Simulation summary

ZnAu$_{2}$F$_{8}$ (P2$_{1}$/c, no. 14), Zn vacancy ($\mathrm{V_{Zn}}$)
functional: r2SCAN with HSE06 band edges
remark: further charges may be stable
(1-/2-) CTL above the VBM: 2.50 eV
(1-/2-) CTL below the CBM: 1.42 eV

HgZn$_{2}$Se$_{3}$ (Cc, no. 9), native Se interstitial ($\mathrm{Se_{i}}$)
functional: DFT-HSE06
(2+/1+) CTL above the VBM: 0.08 eV
(2+/1+) CTL below the CBM: 1.35 eV
(1+/0) CTL above the VBM: 0.36 eV
(1+/0) CTL below the CBM: 1.07 eV

α-Si3N4 (P31c), interstitial Zn
functional: DFT-HSE06
(2+/1+) CTL above the VBM: 2.71 eV
(2+/1+) CTL below the CBM: 3.42 eV
(1+/0) CTL above the VBM: 3.43 eV
(1+/0) CTL below the CBM: 2.71 eV
(0/2-) CTL above the VBM: 5.47 eV
(0/2-) CTL below the CBM: 0.67 eV

zinc-blende AlAs (F-43m), Mg on Al's site
functional: r2SCAN with HSE06 band edges
remark: further charges may be stable
(0/1-) CTL above the VBM: 0.31 eV
(0/1-) CTL below the CBM: 1.79 eV

CaBi$_{2}$O$_{4}$ (C2/c, no. 15), interstitial H atom ($\mathrm{H_{i}}$)
functional: DD-RSH-CAM
(1+/1-) CTL above the VBM: 3.94 eV
(1+/1-) CTL below the CBM: 0.64 eV

La$_{3}$AlO$_{6}$ (Cmc2$_{1}$, no. 36), substitutional Mg impurity at the La site ($\mathrm{Mg_{La}}$), site 8b at 0.19 0.39 0.04
functional: r2SCAN with HSE06 band edges
remark: further charges may be stable
(1+/1-) CTL above the VBM: 1.35 eV
(1+/1-) CTL below the CBM: 4.45 eV

2H-SiC (P63mc), interstitial H
functional: r2SCAN with HSE06 band edges
(1+/1-) CTL above the VBM: 1.79 eV
(1+/1-) CTL below the CBM: 1.37 eV

chalcopyrite In$_{0.5}$Ga$_{0.5}$P, substitutional Mg impurity at the Ga site ($\mathrm{Mg_{Ga}}$)
functional: r2SCAN with HSE06 band edges
(0/1-) CTL above the VBM: 0.04 eV
(0/1-) CTL below the CBM: 1.93 eV